Calculated properties

Calculations on ordered Ti<sub>2</sub>Mg<sub>0.75</sub>Cd<sub>0.25</sub> in C2/m, #12 with DFT (PBEsol) yield a cell volume V (24 atoms) of 433.5 Å³ and a volume per atom of 18.06 Å³.